Calculated properties

formula & space group & method & onset of opposite-spin states below the top of the valence band [eV] & width of the fully spin-polarized energy window above the CBM [eV] \\
\hline
hexagonal Am3AlNiS7 & P6_3 & DFT-r2SCAN & 0.41 & 0.92 \\
elpasolite CeKCs2F6 & - & r²SCAN+U & 4.76 & 0.02 \\
CdMnPuO6 & P-31c & r²SCAN+U & 0.62 & 0.85 \\
trigonal Eu8C4N7I9 & P3m1 & r²SCAN+rVV10 & 2.83 & 0.32 \\
Cs2ReF7 & C2/c & DFT-r2SCAN & 2.53 & 0.75 \\
triclinic C22H42N4NiO6 & P-1 & r²SCAN+rVV10 & 0.89 & 1.07 \\
rhombohedral U3PaRb3Te8 & R-3m & r²SCAN+rVV10 & 0.23 & 0.03 \\
monoclinic CrAgSrF6 & P2_1/c & r²SCAN+U & 0.21 & 0.13 \\
trigonal AmSc2Ra3O9 & P-3m1 & DFT-r2SCAN & 0.31 & 1.53 \\
NaPu2Br6 & R3 & r²SCAN+U & 3.22 & 1.89 \\
tetragonal C12H36Cl2MoP4 & I-42m & r²SCAN+rVV10 & 0.18 & 1.14 \\
NaCrSe2 & R-3m & DFT-r2SCAN & 0.10 & 0.77 \\